Calculated properties

crystal	space group	functional	net magnetic moment μ [μ_B/atom]
Zr4CoPt	I422	DFT-r2SCAN	0.0